formula; space group; case; method; remark; result; lab value
Ba2MgGe2O7; P-421m, tetragonal; absolute temperature 600 K; r²SCAN; -; "κL 1.5 W/(m K); isotopically pure lattice thermal conductivity 1.6 W/(m K); lattice thermal conductivity of a polycrystal with 100 nm grains 1.3 W/(m K); phonon thermal diffusivity 0.66 mm²/s; CV/V 2.35 MJ/(m³ K); heat-capacity-weighted mean anharmonic linewidth relative to frequency (%) 5.8"; -
33R-SiC; R3m; at 300 K; r²SCAN; -; "a-axis lattice thermal conductivity 360 W/(m K); κL,b 360 W/(m K); lattice thermal conductivity along the c axis 310 W/(m K)"; "SiC (4H, P63mc): thermal conductivity = 345 W/(m K) (single crystal, along c, 300 K, semi-insulating); SiC (6H, P63mc): thermal conductivity = 4.9 W/(cm K) (in the basal plane, 298 K)"
tetragonal LiYbF4; -; absolute temperature 300 K; r²SCAN; -; "a-axis lattice thermal conductivity 5.0 W/(m K); κL,b 5.0 W/(m K); lattice thermal conductivity along the c axis 6.0 W/(m K)"; -
BaGaPO; P3m1, trigonal; absolute temperature 300 K; r²SCAN; -; "a-axis lattice thermal conductivity 5.6 W/(m K); κL,b 5.6 W/(m K); lattice thermal conductivity along the c axis 4.0 W/(m K)"; -
CuBS2; P21, monoclinic; absolute temperature 300 K; r²SCAN; -; "κL 2.1 W/(m K); isotopically pure lattice thermal conductivity 2.1 W/(m K); lattice thermal conductivity of a polycrystal with 100 nm grains 1.5 W/(m K); phonon thermal diffusivity 1.0 mm²/s; CV/V 2.08 MJ/(m³ K); heat-capacity-weighted mean anharmonic linewidth relative to frequency (%) 3.2"; -
GdNbO4; P2/c, monoclinic; absolute temperature 300 K; r²SCAN; -; "a-axis lattice thermal conductivity 6.7 W/(m K); κL,b 5.6 W/(m K); lattice thermal conductivity along the c axis 7.0 W/(m K)"; -
BaZnOTe; P63mc, hexagonal; absolute temperature 300 K; r²SCAN+rVV10; -; "κL 4.9 W/(m K); isotopically pure lattice thermal conductivity 4.9 W/(m K); lattice thermal conductivity of a polycrystal with 100 nm grains 3.2 W/(m K); phonon thermal diffusivity 3.3 mm²/s; CV/V 1.50 MJ/(m³ K); heat-capacity-weighted mean anharmonic linewidth relative to frequency (%) 1.7"; -
TiTaV2O6; P1, triclinic; absolute temperature 300 K; r²SCAN+U; -; "a-axis lattice thermal conductivity 11 W/(m K); κL,b 12 W/(m K); lattice thermal conductivity along the c axis 13 W/(m K)"; -
CdGe2O5; P-1, triclinic; absolute temperature 600 K; r²SCAN; -; "κL 2.3 W/(m K); isotopically pure lattice thermal conductivity 2.3 W/(m K); lattice thermal conductivity of a polycrystal with 100 nm grains 2.0 W/(m K); phonon thermal diffusivity 0.67 mm²/s; CV/V 3.36 MJ/(m³ K); heat-capacity-weighted mean anharmonic linewidth relative to frequency (%) 5.2"; -
LiDyP4O12; C2/c, monoclinic; absolute temperature 300 K; r²SCAN; -; "κL 2.9 W/(m K); isotopically pure lattice thermal conductivity 2.9 W/(m K); lattice thermal conductivity of a polycrystal with 100 nm grains 2.2 W/(m K); phonon thermal diffusivity 1.4 mm²/s; CV/V 2.12 MJ/(m³ K); heat-capacity-weighted mean anharmonic linewidth relative to frequency (%) 1.7"; -
fergusonite TbNbO4; -; absolute temperature 600 K; r²SCAN; -; "κL 2.7 W/(m K); isotopically pure lattice thermal conductivity 2.7 W/(m K); lattice thermal conductivity of a polycrystal with 100 nm grains 2.3 W/(m K); phonon thermal diffusivity 0.86 mm²/s; CV/V 3.08 MJ/(m³ K); heat-capacity-weighted mean anharmonic linewidth relative to frequency (%) 5.2"; -
Ca5Ir3O12; P-62m, hexagonal; absolute temperature 300 K; r²SCAN; "metallic, and in good metals electrons carry most of the heat; the lattice part leaves out scattering by electrons, so may be too high"; "a-axis lattice thermal conductivity 5.2 W/(m K); κL,b 5.2 W/(m K); lattice thermal conductivity along the c axis 24 W/(m K)"; -
K2Mg3Cl8; C2/m; at 300 K; r²SCAN+rVV10; -; "a-axis lattice thermal conductivity 1.3 W/(m K); κL,b 1.6 W/(m K); lattice thermal conductivity along the c axis 2.0 W/(m K)"; -
P; P-3m1, trigonal; absolute temperature 600 K; r²SCAN+rVV10; -; "a-axis lattice thermal conductivity 46 W/(m K); κL,b 46 W/(m K); lattice thermal conductivity along the c axis 3.1 W/(m K)"; -
AgSe3I; Pmna, orthorhombic; absolute temperature 300 K; r²SCAN+rVV10; -; "a-axis lattice thermal conductivity 0.43 W/(m K); κL,b 0.33 W/(m K); lattice thermal conductivity along the c axis 0.61 W/(m K)"; -
AgF2; Pbcn; at 300 K; r²SCAN+rVV10; -; "κL 1.6 W/(m K); isotopically pure lattice thermal conductivity 1.6 W/(m K); lattice thermal conductivity of a polycrystal with 100 nm grains 1.4 W/(m K); phonon thermal diffusivity 0.55 mm²/s; CV/V 2.87 MJ/(m³ K); heat-capacity-weighted mean anharmonic linewidth relative to frequency (%) 4.4"; -